DFT results

Within r²SCAN, LiAl2SbO6 [R-3] is found to have a cell volume per atom of 9.4 Å³ per atom.